| Crystal | Symmetry | Method | Result |
|---|---|---|---|
| LaMg9Rh2 | I41/amd | r2SCAN | E above hull 45 meV/atom; cohesive energy per atom 2.77 eV/atom; electronic DOS g(EF) 0.47 per eV per atom; γ_band 13.3 mJ/(mol K²); density ρ 3.69 g/cc |
| Sc8RuBi2 | Immm | r2SCAN | E above hull 117 meV/atom; cohesive energy per atom 4.30 eV/atom; electronic DOS g(EF) 0.70 per eV per atom; γ_band 18.1 mJ/(mol K²); density ρ 5.80 g/cc; formation energy per atom including spin-orbit coupling -0.359 eV/atom |